{"formula": "Au2GaGe3As", "sg": "Fmm2", "xc": "r2SCAN", "volume of the unit cell [Å³]": 2402, "number of formula units Z": 16}
{"formula": "H4GeNCl3", "sg": "R3", "xc": "r²SCAN+D3(BJ)", "volume of the conventional unit cell (hexagonal axes, Z = 3) [Å³]": 480.4}
{"formula": "TiNi2Al5", "sg": "P2/m", "xc": "EAM (force field)", "unit cell volume (Z = 1) [Å³]": 123.6, "volume per atom [Å³]": 15.44}
{"formula": "galena (PbS)", "sg": "Fm-3m", "xc": "PBE", "unit cell volume (Z = 4) [Å³]": 216.8, "volume per atom [Å³]": 27.10}